First-principles data

At the r²SCAN+rVV10 level, cubic InBiFr2I6 (Fm-3m) shows a conduction-band effective mass of 0.22 mₑ.
At the r²SCAN+U level, triclinic Tc2NiCsO8 (P-1) shows a magnetic moment per atom of 0.08 Bohr magnetons per atom.
At the r²SCAN+rVV10 with HSE06 band edges level, Se on As's site in Sr3SnAs4 (Pnma) (site 4c at 0.18 0.25 0.79, in the growth that favours it most) (remark: further charges may be stable) shows a formation energy for EF in the middle of the band gap of 0.94 eV.
According to DFT-r2SCAN, hexagonal AgTi2C (P6_3/mmc) has a magnetic moment per atom of 0.14 Bohr magnetons per atom.
According to DFT-HSE06, orthorhombic H3Br2I (Cmc2_1) has a calculated band-gap energy of 4.62 eV.
According to r²SCAN+rVV10, monoclinic Ta7S12 (C2/m) has a net magnetic moment of the monolayer of 0.52 μB per formula unit, a layer thickness d (between outermost atomic centres) of 9.35 Å, a monolayer strain on release from the crystal of 0.0 %, a stacking period per layer in the parent crystal of 12.39 Å and a shortest interlayer contact of 3.58 Å.
At the r²SCAN+U level, the (12-1) monoclinic Mn2O4B surface (P2_1/c) shows an adsorption energy E_ads of H2O on a surface metal or metalloid cation of -0.95 eV, an adsorption energy E_ads of CO on a surface metal or metalloid cation of -0.37 eV and an adsorption energy difference (CO minus H2O) at a metal or metalloid cation site of 0.58 eV.
At the r²SCAN + SOC level, orthorhombic CuYSrTeS2 (Cmcm) (remark: The undoped crystal's own electrons and holes change the coefficient by 10 μV/K or more up to 10¹⁸ per cm³ at 900 K, and the second set's often at heavier doping and lower temperature too. Those values hang on the gap, and on giving electrons and holes the same relaxation time. r2SCAN usually makes a gap too narrow. HSE06 gives these bands a gap of 1.42 eV) shows an a-axis electrical conductivity per relaxation time σ/τ of the undoped material at 600 K of 0.0015 ×10¹⁸ per Ω m s, an a-axis electrical conductivity per relaxation time σ/τ of the undoped material at 900 K of 0.056 ×10¹⁸ per Ω m s, an undoped electrical conductivity over relaxation time along the b axis at 600 K of 0.00011 ×10¹⁸ per Ω m s, an undoped electrical conductivity over relaxation time along the b axis at 900 K of 0.0039 ×10¹⁸ per Ω m s, a ratio of c-axis electrical conductivity to relaxation time at 600 K without doping of 0.00044 ×10¹⁸ per Ω m s and a ratio of c-axis electrical conductivity to relaxation time at 900 K without doping of 0.016 ×10¹⁸ per Ω m s.